Simulation summary

| compound | symmetry | method | remark | result |
|---|---|---|---|---|
| MnFrF3 | P63/mmc, #194 | r2SCAN | - | cell volume (10 atoms) 198.8 Å³; volume per atom 19.88 Å³ |
| BeHg5S3Se3 | P3m1, #156 | r2SCAN | - | cell volume 309.2 Å³; number of formula units Z 1 |
| GaRh2CaGe | P4/nmm, #129 | PBEsol | - | cell volume (Z = 2) 176.2 Å³ |
| Al5Cu4Ta | P4/mmm, #123 | PET-OMat-S (machine-learned potential) | doubtful: it relaxed to a cell whose proportions differ from the given one's by over 8% | cell volume 139.7 Å³; number of formula units Z 1 |